| Crystal | Space group | Method | Result |
|---|---|---|---|
| CdI2-type hafnium(IV) selenide | - | r2SCAN+rVV10 | cell volume V (Z = 1) 75.56 Å³ |
| Cu-Al compound CuAl₄ | Ccce, no. 68 | PBEsol | cell volume V (20 atoms) 330.7 Å³ |
| ZrTaC2 | P4/mmm | PET-OMat-S (machine-learned potential) | cell volume V (Z = 1) 48.10 Å³ |
| lead hafnium oxide (PbHfO₄) | P2₁2₁2, no. 18 | r2SCAN | cell volume V (Z = 2) 154.4 Å³ |
| magnesium silicide (MgSi) | Pnma, no. 62 | PBEsol | cell volume V 149.7 Å³; number of atoms in the cell 8; volume per atom 18.71 Å³ |
| MgF2 | Pa-3 | SevenNet-l3i5 (machine-learned potential) | cell volume V (12 atoms) 125.8 Å³ |
| Cs2NaCdF6 | Fm-3m | PET-MAD-S 1.6 (machine-learned potential) | cell volume V (Z = 4) 704.6 Å³; volume per atom 17.61 Å³ |
| titanium gallium nitride (TiGaN₂) | P4/mmm, no. 123 | r2SCAN | cell volume V 38.82 Å³; number of formula units Z 1 |
| pyrite-type CdS₂ | Pa3̄, no. 205 | r2SCAN+rVV10 | cell volume V 251.6 Å³; number of formula units Z 4 |
| chromium nickel gallium carbide (Cr₄NiGaC₂) | P6̄m2, no. 187 | r2SCAN | cell volume V 84.59 Å³; number of atoms in the cell 8 |
| chromium titanium nitride (Cr₂TiN₂) | C2/m, no. 12 | r2SCAN | cell volume V 103.3 Å³; number of formula units Z 2 |
| hafnium tantalum boride (HfTaB₄) | P6/mmm, no. 191 | r2SCAN | cell volume V (Z = 1) 56.76 Å³ |
| ordered Cd₀.₃₇₅Zn₀.₆₂₅S₀.₆₂₅Se₀.₃₇₅ | Cm, no. 8 | PBE | cell volume V (32 atoms) 753.4 Å³ |
| Cu2 La1 O2 Te2 Y1 | P4mm, no. 99 | MACE-MPA-0 (machine-learned potential) | cell volume V (8 atoms) 158.0 Å³; volume per atom 19.75 Å³ |
| S6 Sb1 Ta2 Tc1 | Amm2, no. 38 | optB86b-vdW | cell volume V 1158 Å³; number of formula units Z 6 |
| I1 Sc1 Se1 | Pmmn, no. 59 | rev-vdW-DF2 | cell volume V 182.9 Å³; number of atoms in the cell 6 |